When BSe in R-3m is calculated with r2SCAN+rVV10, the G-modulus is 40.1 GPa, the Young's modulus E is 95.5 GPa, the Poisson ratio is 0.19, the ρ is 4.59 g cm⁻³, the bulk modulus is 30.7 GPa and the universal elastic anisotropy index is 9.8. We ran r2SCAN+rVV10 on intermetallic ErPdIn in P$\bar{6}$2m, No. 189 and found that its G-modulus is 34 GPa and its Young's modulus E is 91 GPa. We ran r²SCAN on intermetallic Ca$_4$RhAg in C2/c, No. 15 and found that its G-modulus is 12.1 GPa, its Young's modulus E is 32.1 GPa, its Poisson ratio is 0.32, its ρ is 3.52 g cm⁻³, its bulk modulus is 30.0 GPa and its universal elastic anisotropy index is 2.2. When Ba3Te2 in R-3m is calculated with r2SCAN+rVV10, the G-modulus is 9.7 GPa, the Young's modulus E is 25.1 GPa, the Poisson ratio is 0.30, the ρ is 4.39 g cm⁻³, the bulk modulus is 20.6 GPa and the universal elastic anisotropy index is 0.68. We ran r2SCAN+U on Co$_3$Fe(PO$_4$)$_4$ in Pm, No. 6 and found that its G-modulus is 54.9 GPa, its Young's modulus E is 127 GPa, its Poisson ratio is 0.16, its ρ is 3.77 g cm⁻³, its bulk modulus is 59.9 GPa and its universal elastic anisotropy index is 0.34. We ran r²SCAN on yttrium tungsten aluminum germanide (Y$_3$WAl$_3$Ge$_2$) in P$\bar{6}$2m, No. 189 and found that its G-modulus is 64.5 GPa, its Young's modulus E is 157 GPa, its Poisson ratio is 0.22, its ρ is 6.13 g cm⁻³, its bulk modulus is 92.4 GPa and its universal elastic anisotropy index is 0.37. We ran r²SCAN on titanium vanadium tin carbide (TiVSnC) in P$\bar{3}$m1, No. 164 and found that its G-modulus is 92.2 GPa, its Young's modulus E is 229 GPa, its Poisson ratio is 0.24, its ρ is 6.73 g cm⁻³, its bulk modulus is 150 GPa and its universal elastic anisotropy index is 0.04. When Ti4MoFe3 in P4/mmm is calculated with r²SCAN, the G-modulus is 83.2 GPa, the Young's modulus E is 219 GPa, the Poisson ratio is 0.32, the ρ is 7.01 g cm⁻³, the bulk modulus is 197 GPa and the universal elastic anisotropy index is 0.19. When Ag$_2$SnTeS$_2$ in Cmc2$_1$, No. 36 is calculated with r2SCAN+rVV10, the G-modulus is 11 GPa and the Young's modulus E is 32 GPa. When cobalt rhodium sulfide (CoRhS$_4$) in P2$_1$/c, No. 14 is calculated with r²SCAN, the G-modulus is 78.1 GPa, the Young's modulus E is 194 GPa, the Poisson ratio is 0.24, the ρ is 5.34 g cm⁻³, the bulk modulus is 125 GPa and the universal elastic anisotropy index is 0.09. When ZrTa2B6 in P6/mmm is calculated with r²SCAN, the G-modulus is 221 GPa, the Young's modulus E is 529 GPa, the Poisson ratio is 0.20, the ρ is 10.1 g cm⁻³, the bulk modulus is 289 GPa and the universal elastic anisotropy index is 0.24. When manganese scandium tin oxide (MnSc$_2$SnO$_6$) in R3, No. 146 is calculated with r2SCAN+U, the G-modulus is 73.0 GPa, the Young's modulus E is 192 GPa, the Poisson ratio is 0.32, the ρ is 5.02 g cm⁻³, the bulk modulus is 173 GPa and the universal elastic anisotropy index is 0.14.